Calculated properties

r²SCAN0 run on LiClO4 (space group Pnma) finished: theoretical min. direct gap = 9.96 eV
PBEsol run on C2GeSi7 (space group Imm2) finished: transverse elastic wave velocity in the polycrystal = 4.805 km s⁻¹, Debye temperature from elastic constants = 630.5 K
PET-OMat-S (machine-learned potential) run on MgHg4SeTe4 (space group Imm2) finished: minimum optical phonon frequency ω_min at the Γ point (imaginary modes negative) = 19.65 cm-1
r²SCAN+rVV10 run on La5Se6 (space group C2/m) finished: atomic volume = 30.4 Å³ per atom
r2SCAN run on Sr2CoMnO6 (space group I4/mmm) finished: Curie point Tc = 347 K, mean-field transition temperature TMF = 526 K, paramagnetic Curie–Weiss temperature = 508 K, magnon bandwidth = 161 meV
r²SCAN+SOC run on BePb4SSe4 (space group R3m) finished: E_form = -0.44 eV atom⁻¹
HSE06 run on Ce2(CN2)N2 (space group P-3m1) finished: theoretical E_gap = 2.20 eV
r2SCAN run on Pd3Se2S (space group P42/mbc) finished: electron band mass = 0.32 m0
r2SCAN run on La2TiPt4Ge3 (space group P-4m2) finished: Pt–Ge nearest-neighbor distance = 2.47 Å, Ti–Pt nearest-neighbor distance = 2.57 Å, La–Ge nearest-neighbor distance = 3.31 Å
r²SCAN+rVV10 with HSE06 band edges run on MgZnSe2 (space group P3m1), Mn_{Mg} defect (remark: further charges may be stable) finished: number of unpaired electrons in the 0 charge state = 5
PBEsol run on Sr4CdAg3In4 (space group Pm) finished: E_form = -0.42 eV atom⁻¹
r²SCAN with spin–orbit coupling run on KAgSe (space group P4/nmm), conduction electrons (remark: The undoped crystal's own electrons and holes change the coefficient by 10 μV/K or more up to 10¹⁸ per cm³ at 900 K, and the second set's often at heavier doping and lower temperature too. Those values hang on the gap, and on giving electrons and holes the same relaxation time. r2SCAN usually makes a gap too narrow. HSE06 gives these bands a gap of 1.34 eV) finished: Seebeck coefficient (1e+18 cm⁻³ doping, 300 K) = -285 μV K⁻¹, Seebeck coefficient (1e+19 cm⁻³ doping, 300 K) = -116 μV K⁻¹, Seebeck coefficient (1e+20 cm⁻³ doping, 300 K) = -32 μV K⁻¹